| Formula | Symmetry | Case | Functional | Remark | Result | observed |
|---|---|---|---|---|---|---|
| TiO2 | Pnma | - | DFT (PBE) | doubtful: it includes the strain energy of another functional's geometry | formation energy -3.04 eV/atom | TiO2 (phase not stated): formation enthalpy -944 kJ/mol (298 K) |
| NaLi2SF | P4/mmm | - | HSE06+D3 | - | formation energy -2.00 eV/atom | - |
| BeZrN2 | P21/c | - | DFT (PBE) | - | density 5.25 g/cm³; energy above competing phases 87 meV/atom; cohesive energy 6.37 eV/atom | - |
| CaP2O3N2 | Pmc21 | - | DFT (PBE) | - | volume 13.4 Å³/atom | - |
| Sc2UO5F2 | Cmmm | - | DFT (r2SCAN) | - | density 4.89 g/cm³; energy above competing phases 37 meV/atom; cohesive energy 6.65 eV/atom | - |
| PdIn2Sn2 | P4bm | - | DFT (r2SCAN) | - | formation energy -0.21 eV/atom | - |
| GaSBr | Pmmn | - | PBE+D3(BJ) | - | shear modulus (Hill average) 20.47 GPa; Young's modulus (Hill average) 49.19 GPa; Poisson's ratio (Hill average) 0.202 | - |
| InTe | R3m | sheet, 2 layers | RPBE+D3 | - | cleavage energy 0.24 J/m2 | - |
| AlBNP | R3m | - | DFT (PBEsol) | - | bulk modulus 171 GPa | - |
| Dy6Nb5S16 | Cm | - | DFT (r2SCAN) | - | formation energy -1.95 eV/atom | - |
| Ag3F8 | P-1 | - | DFT (r2SCAN) | - | density 4.68 g/cm³; energy above competing phases 35 meV/atom; cohesive energy 2.61 eV/atom | - |
| Th2CuGa6 | Fm-3m | - | DFT (r2SCAN) | - | shear modulus 35 GPa; Young's modulus 93 GPa | - |